Calculated properties

CoNi₁₂Au₃ in #123
functional: HSE06
remark: doubtful: the cell isn't fully relaxed
density of states within about 0.4 eV of the Fermi level: 0.312 states/eV per atom
spin polarisation near the Fermi level: -41.39 %
largest spin moment on one atom: 2.133 μB

C₁₀H₈Cl₂AuI₂N₂ in #2
functional: EV93
remark: doubtful: a missing or small moment may come from starting with too little spin, or none
density of states within about 0.4 eV of the Fermi level: 0.110 states/eV per atom

Ti₃Ta₂NbV₃Ru₃ in #35
functional: optB86b-vdW
density of states within about 0.4 eV of the Fermi level: 0.969 states/eV per atom

InB₃P₂As₂ in #38
functional: LDA
density of states within about 0.4 eV of the Fermi level: 0.055 states/eV per atom